compound; space group; experiment; method; remark; heat of formation [eV/atom]
CsPbCl2Br; P4/mbm, tetragonal; -; r2SCAN+D3(BJ); doubtful: it includes the strain energy of another functional's geometry; -1.77
Fe5Ge; P-3m1, trigonal; -; SevenNet-0 (machine-learned potential); -; -0.10
tetragonal ZnF2; -; formation enthalpy = -764.4 kJ/mol (298 K, fluorine bomb calorimetry); r²SCAN; -; -2.59
TiCu2; Cmcm, orthorhombic; -; r²SCAN; -; -0.13